Calculated properties

Task: estimate the r2SCAN result for CeAg3Al6 (space group P6/mmm).
Answer: ρ 5.56 g/cm^3, cohesive energy E_c 3.58 eV/atom and D(E_F) 0.434 per eV per atom